When palladium contact on GaN, Pd(001)/GaN(0001), with beryllium on the gallium site at the interface (0.71×10¹⁴ cm⁻²) is calculated with r²SCAN (remark: an idealized interface; this method failed its lab check on Si and Ge), the n-type SBH modulation by the interfacial dopant, relative to the undoped contact is -0.02 eV.
We ran r²SCAN on selenium replacing germanium or silicon at the interface of PtSi(110) on Si0.5Ge0.5(111) (1.25×10¹⁴ cm⁻²) (remark: the Fermi level reaches a band edge; an idealized interface; this method failed its lab check) and found that its n-type SBH modulation by the interfacial dopant, relative to the undoped contact is -0.09 eV.
When interstitial oxygen at the interface between C49-TiSi2(010) and Si(001) (1.69×10¹⁴ cm⁻²) is calculated with r²SCAN (remark: another sort of site lies lower; an idealized interface; this method failed its lab check), the n-type SBH modulation by the interfacial dopant, relative to the undoped contact is 0.16 eV.